Calculated properties

GGA-PBE predicts that Ni2Cu3 (space group C2/m) has a volume of the unit cell (Z = 2) of 113.9 Å³.
GGA-PBEsol predicts that IrCuZnGa (space group I-4m2) has a volume of the unit cell (8 atoms) of 105.7 Å³.
AM05 gives Nb4CN (space group C2/m) a volume of the unit cell (Z = 2) of 164.7 Å³.
GGA-PBE predicts that CdMg2HgSTe3 (space group Pmm2) has a volume of the unit cell of 260.4 Å³, a number of formula units Z of 1 and a volume per atom of 32.56 Å³.
r2SCAN meta-GGA predicts that Ti3Pd2Si3 (space group Cmcm) has a volume of the unit cell of 479.4 Å³ and a number of atoms in the cell of 32.
r2SCAN meta-GGA gives InAlTe3 (space group Cm) a volume of the unit cell (Z = 4) of 794.2 Å³.
r2SCAN meta-GGA predicts that Na3CuO2 (space group Ibam) has a volume of the unit cell (24 atoms) of 320.2 Å³.
r2SCAN+rVV10 predicts that Cs6AlSb3 (space group P21/m) has a volume of the unit cell (Z = 2) of 870.4 Å³.
GGA-PBEsol predicts that TiNbNi (space group Ima2) has a volume of the unit cell (Z = 4) of 176.7 Å³.
r2SCAN+rVV10 predicts that PbSnCl4 (space group Pmn21) has a volume of the unit cell (12 atoms) of 309.0 Å³ and a volume per atom of 25.75 Å³.
PBE+D3(BJ) predicts that stibnite-type bismuth sulfide has a volume of the unit cell of 484.3 Å³, a number of atoms in the cell of 20 and a volume per atom of 24.22 Å³.
r2SCAN meta-GGA predicts that Hf5GaSn3 (space group P63/mcm) has a volume of the unit cell of 371.7 Å³ and a number of atoms in the cell of 18.
r2SCAN meta-GGA predicts that Sn4S7O (space group P1) has a volume of the unit cell (12 atoms) of 329.9 Å³.
r2SCAN meta-GGA gives Mo4Fe4Si7 (space group I4/mmm) a volume of the unit cell of 753.6 Å³ and a number of formula units Z of 4.
PET-OMat-S (machine-learned potential) predicts that ordered Ge2.5Si0.5N4 (space group I-4) has a volume of the unit cell of 316.8 Å³, a number of atoms in the cell of 28 and a volume per atom of 11.31 Å³.
r2SCAN+D4 gives P2Br3Cl4 (space group R3) a volume of the unit cell (hexagonal axes) of 1724 Å³, a number of formula units Z of 6 and a volume per atom of 31.93 Å³.